Computed values

Within r2SCAN, Hf₃Co₂ (space group Immm) is found to have an energy above the convex hull of 171 meV per atom, an atomization energy per atom of 5.87 eV/atom, a total density of states (TDOS) at EF of 0.96 per eV per atom, a bare linear specific-heat coefficient γb of 11.30 mJ/(mol K²), a ρ_calc of 12.78 g/cc and an energy of formation including the spin-orbit interaction of -0.170 eV/atom.

Within r2SCAN, Ir₂ZrGa (space group I4/mmm) is found to have an energy above the convex hull of 8 meV per atom, an atomization energy per atom of 6.53 eV/atom, a total density of states (TDOS) at EF of 0.23 per eV per atom, a bare linear specific-heat coefficient γb of 2.16 mJ/(mol K²), a ρ_calc of 14.33 g/cc and an energy of formation including the spin-orbit interaction of -0.810 eV/atom.

YPd4Ge (space group Pmma) was studied in r2SCAN, where its energy above the convex hull equals 100 meV per atom, its atomization energy per atom equals 4.76 eV/atom, its total density of states (TDOS) at EF equals 0.29 per eV per atom, its bare linear specific-heat coefficient γb equals 4.08 mJ/(mol K²) and its ρ_calc equals 9.42 g/cc.

NbPd₆Cu (space group P4/mmm) was studied in r2SCAN, where its energy above the convex hull equals 0.0 meV per atom, its atomization energy per atom equals 4.67 eV/atom, its total density of states (TDOS) at EF equals 0.68 per eV per atom, its bare linear specific-heat coefficient γb equals 12.80 mJ/(mol K²) and its ρ_calc equals 11.19 g/cc.

Within r²SCAN+rVV10, Y₈SbP₃Te₄ (space group R-3m) is found to have an energy above the convex hull of 29 meV per atom, an atomization energy per atom of 5.37 eV/atom, a total density of states (TDOS) at EF of 0.35 per eV per atom, a bare linear specific-heat coefficient γb of 13.0 mJ/(mol K²), a ρ_calc of 5.60 g/cc and an energy of formation including the spin-orbit interaction of -1.727 eV/atom.

Y5GeSe5 (space group C2/m) was studied in r²SCAN+rVV10, where its energy above the convex hull equals 0.0 meV per atom, its atomization energy per atom equals 5.59 eV/atom, its total density of states (TDOS) at EF equals 0.20 per eV per atom, its bare linear specific-heat coefficient γb equals 5.1 mJ/(mol K²) and its ρ_calc equals 5.29 g/cc.

Zr₃Ni₆Al₂ (space group Im-3m) was studied in r2SCAN, where its energy above the convex hull equals 14 meV per atom, its atomization energy per atom equals 5.32 eV/atom, its total density of states (TDOS) at EF equals 0.76 per eV per atom, its bare linear specific-heat coefficient γb equals 19.6 mJ/(mol K²) and its ρ_calc equals 7.25 g/cc.

Ti₅Al₂C₂N (space group R-3m) was studied in r2SCAN, where its energy above the convex hull equals 7 meV per atom, its atomization energy per atom equals 6.10 eV/atom, its total density of states (TDOS) at EF equals 0.41 per eV per atom, its bare linear specific-heat coefficient γb equals 9.6 mJ/(mol K²) and its ρ_calc equals 4.28 g/cc.

Within r2SCAN, Nb₆OsPt (space group Pm-3) is found to have an energy above the convex hull of 0.0 meV per atom, an atomization energy per atom of 6.95 eV/atom, a total density of states (TDOS) at EF of 0.57 per eV per atom, a bare linear specific-heat coefficient γb of 10.72 mJ/(mol K²), a ρ_calc of 11.39 g/cc and an energy of formation including the spin-orbit interaction of -0.409 eV/atom.

Y3Mg2Pd2CuAl (space group Amm2) was studied in r2SCAN, where its energy above the convex hull equals 5 meV per atom, its atomization energy per atom equals 4.11 eV/atom, its total density of states (TDOS) at EF equals 0.66 per eV per atom, its bare linear specific-heat coefficient γb equals 14.04 mJ/(mol K²) and its ρ_calc equals 5.47 g/cc.

SrNi₄Ga₂ (space group I4/mcm) was studied in r2SCAN, where its energy above the convex hull equals 46 meV per atom, its atomization energy per atom equals 4.03 eV/atom, its total density of states (TDOS) at EF equals 0.84 per eV per atom, its bare linear specific-heat coefficient γb equals 13.86 mJ/(mol K²) and its ρ_calc equals 7.34 g/cc.

Within r²SCAN+rVV10, Pd4SnTe5 (space group C2/m) is found to have an energy above the convex hull of 100 meV per atom, an atomization energy per atom of 3.68 eV/atom, a total density of states (TDOS) at EF of 0.44 per eV per atom, a bare linear specific-heat coefficient γb of 10.4 mJ/(mol K²), a ρ_calc of 7.89 g/cc and an energy of formation including the spin-orbit interaction of -0.301 eV/atom.

Sc₆Ru₇Ga₁₆ (space group Fm-3m) was studied in r2SCAN, where its energy above the convex hull equals 46 meV per atom, its atomization energy per atom equals 4.48 eV/atom, its total density of states (TDOS) at EF equals 0.47 per eV per atom, its bare linear specific-heat coefficient γb equals 32.2 mJ/(mol K²) and its ρ_calc equals 7.42 g/cc.

Y₂ZnSi₃ (space group Imm2) was studied in r2SCAN, where its energy above the convex hull equals 0.0 meV per atom, its atomization energy per atom equals 4.67 eV/atom, its total density of states (TDOS) at EF equals 0.18 per eV per atom, its bare linear specific-heat coefficient γb equals 2.52 mJ/(mol K²) and its ρ_calc equals 4.74 g/cc.

Within r2SCAN, CrMnB4 (space group P6/mmm) is found to have an energy above the convex hull of 11 meV per atom, an atomization energy per atom of 5.59 eV/atom, a total density of states (TDOS) at EF of 0.27 per eV per atom, a bare linear specific-heat coefficient γb of 3.90 mJ/(mol K²) and a ρ_calc of 5.28 g/cc.

Au₄SnP₁₀ (space group R3m) was studied in r2SCAN, where its energy above the convex hull equals 1 meV per atom, its atomization energy per atom equals 3.52 eV/atom, its total density of states (TDOS) at EF equals 0.03 per eV per atom, its bare linear specific-heat coefficient γb equals 0.9 mJ/(mol K²), its ρ_calc equals 6.88 g/cc and its energy of formation including the spin-orbit interaction equals -0.140 eV/atom.

Cu₄AgBi (space group F-43m) was studied in r2SCAN, where its energy above the convex hull equals 131 meV per atom, its atomization energy per atom equals 3.32 eV/atom, its total density of states (TDOS) at EF equals 0.16 per eV per atom, its bare linear specific-heat coefficient γb equals 2.34 mJ/(mol K²), its ρ_calc equals 10.51 g/cc and its energy of formation including the spin-orbit interaction equals 0.159 eV/atom.

Within r2SCAN, Sr5Cd3 (space group I4/mcm) is found to have an energy above the convex hull of 3 meV per atom, an atomization energy per atom of 1.79 eV/atom, a total density of states (TDOS) at EF of 0.80 per eV per atom, a bare linear specific-heat coefficient γb of 15.04 mJ/(mol K²) and a ρ_calc of 4.08 g/cc.

Zr₄AgAuC₂ (space group Amm2) was studied in r2SCAN, where its energy above the convex hull equals 17 meV per atom, its atomization energy per atom equals 6.25 eV/atom, its total density of states (TDOS) at EF equals 0.62 per eV per atom, its bare linear specific-heat coefficient γb equals 11.60 mJ/(mol K²), its ρ_calc equals 8.61 g/cc and its energy of formation including the spin-orbit interaction equals -0.723 eV/atom.

Y₈As₃TeSe₄ (space group R-3m) was studied in r²SCAN+rVV10, where its energy above the convex hull equals 22 meV per atom, its atomization energy per atom equals 5.52 eV/atom, its total density of states (TDOS) at EF equals 0.30 per eV per atom, its bare linear specific-heat coefficient γb equals 11.2 mJ/(mol K²), its ρ_calc equals 5.80 g/cc and its energy of formation including the spin-orbit interaction equals -1.944 eV/atom.

Within r²SCAN+rVV10, SrScBi₃ (space group Pbcm) is found to have an energy above the convex hull of 91 meV per atom, an atomization energy per atom of 3.45 eV/atom, a total density of states (TDOS) at EF of 0.43 per eV per atom, a bare linear specific-heat coefficient γb of 5.05 mJ/(mol K²), a ρ_calc of 8.01 g/cc and an energy of formation including the spin-orbit interaction of -0.687 eV/atom.

Within r2SCAN, Y2Sc3Si4 (space group P21/c) is found to have an energy above the convex hull of 0.0 meV per atom, an atomization energy per atom of 5.22 eV/atom, a total density of states (TDOS) at EF of 0.76 per eV per atom, a bare linear specific-heat coefficient γb of 16.11 mJ/(mol K²) and a ρ_calc of 3.84 g/cc.

Within r2SCAN, LaGaAl (space group P-6m2) is found to have an energy above the convex hull of 0.0 meV per atom, an atomization energy per atom of 4.15 eV/atom, a total density of states (TDOS) at EF of 0.50 per eV per atom, a bare linear specific-heat coefficient γb of 3.57 mJ/(mol K²) and a ρ_calc of 5.28 g/cc.

Within r2SCAN, Mg₅Zr (space group C2/m) is found to have an energy above the convex hull of 42 meV per atom, an atomization energy per atom of 2.34 eV/atom, a total density of states (TDOS) at EF of 0.47 per eV per atom, a bare linear specific-heat coefficient γb of 6.66 mJ/(mol K²) and a ρ_calc of 2.63 g/cc.